Simulation summary

According to r²SCAN, Ta2W7 [P-3m1] has a cell volume V of 147.0 Å³ and a number of atoms in the cell of 9.